crystal, space group, method, remark, surface formation energy [J m-2]
MgSb2(310), I4122, r2SCAN+rVV10, perhaps lowered by a distortion, 0.61